Calculated properties

Calculations on orthorhombic VTiLaO6 (Pna21) with r2SCAN meta-GGA yield a unit cell volume (36 atoms) of 432.7 Å³.
Calculations on orthorhombic NiSi (Pnma) with HSE06 hybrid DFT yield a unit cell volume (8 atoms) of 94.32 Å³ and a volume per atom of 11.79 Å³.
With r²SCAN+D3(BJ), we obtain for monoclinic MoSSe (Cm) a unit cell volume of 230.2 Å³, a number of formula units Z of 4 and a volume per atom of 19.19 Å³.
With r2SCAN meta-GGA, we obtain for Pt2AlO6 (P42/mnm) a unit cell volume of 182.9 Å³, a number of atoms in the cell of 18 and a volume per atom of 10.16 Å³.
Calculations on orthorhombic AlB3N4 (Pmm2) with GFN1-xTB (tight binding) (remark: doubtful: it relaxed to a cell whose proportions differ from the given one's by over 8%) yield a unit cell volume of 92.13 Å³, a number of atoms in the cell of 8 and a volume per atom of 11.52 Å³.
With Vashishta (force field), we obtain for SiO2 (P6222) a unit cell volume (9 atoms) of 120.0 Å³.
With r2SCAN meta-GGA, we obtain for tetragonal Ru7Sc4SiAs5 (I4mm) a unit cell volume (34 atoms) of 528.0 Å³.
Calculations on PbCaSn2O6 (P4/mmm) with DFT (PBE) yield a unit cell volume (10 atoms) of 137.4 Å³.
Calculations on monoclinic Sb2Te3 (Cm) with PET-OMAD-S+D3(BJ) (machine-learned potential) yield a unit cell volume (10 atoms) of 300.8 Å³.
With HSE06+D3, we obtain for monoclinic C12H8AgN5O3 (C2) a unit cell volume (Z = 2) of 650.4 Å³ and a volume per atom of 11.21 Å³.
Calculations on cubic NbTl3S4 (I-43m) with r2SCAN meta-GGA yield a unit cell volume (Z = 2) of 462.1 Å³ and a volume per atom of 28.88 Å³.
With DFT (PBE), we obtain for BGO (Bi4Ge3O12) a unit cell volume of 1226 Å³ and a number of atoms in the cell of 76.
Calculations on Nb2VMn3 (P4/mmm) with DFT (PBEsol) yield a unit cell volume of 78.50 Å³ and a number of formula units Z of 1.
Calculations on orthorhombic Al4WTi (Amm2) with PET-MAD-S 1.6 (machine-learned potential) yield a unit cell volume (Z = 2) of 182.8 Å³.
With r²SCAN+rVV10, we obtain for rhombohedral GeSc2Te4 (R-3m) a unit cell volume (hexagonal axes) of 611.0 Å³, a number of atoms in the cell of 21 and a volume per atom of 29.10 Å³.
Calculations on tetragonal GaCuZr4 (I422) with DFT (PBEsol) yield a unit cell volume (Z = 2) of 227.8 Å³ and a volume per atom of 18.98 Å³.